Computed values

formula, symmetry, method, result
Li2ZnVO4, P-6m2, GGA-PBE, cell volume (8 atoms) 83.22 Å³
RuCuAl2, R3m, HISS, cell volume (hexagonal axes) 165.4 Å³; number of atoms in the cell 12
BaCo2P2O8, "R-3, #148", MACE-MPA-0 (machine-learned potential), cell volume (hexagonal axes) 499.6 Å³; number of atoms in the cell 39
tungsten(V) oxytrichloride, "C2/m, #12", GGA-PBE, cell volume 565.4 Å³; number of formula units Z 4
AgInTeSe, Pmm2, GGA-PBEsol, cell volume (Z = 1) 120.2 Å³
ZnHg3TeSe3, "Cm, #8", r²SCAN, cell volume 465.0 Å³; number of atoms in the cell 16
hafnium vanadate, "P21/c, #14", r²SCAN, cell volume 734.8 Å³; number of formula units Z 4; volume per atom 18.37 Å³
Ta2Nb2CN3, I4/mmm, GGA-PBEsol, cell volume 169.6 Å³; number of formula units Z 2
Y2Pt6ZnB, R-3m, r²SCAN, "cell volume (hexagonal axes, 30 atoms) 525.0 Å³"
InAlSe2, I4/mcm, r²SCAN, cell volume 417.0 Å³; number of formula units Z 4
L12 FePd3, -, EAM (force field), cell volume (Z = 1) 56.13 Å³
MoTcP2, P-6m2, GGA-PBEsol, cell volume 111.4 Å³; number of formula units Z 2; volume per atom 13.92 Å³